Calculated properties

Ca4MgGa3 (space group P4/mmm, tetragonal) was studied in r2SCAN meta-GGA, where its calculated electronic band gap equals 0.00 eV.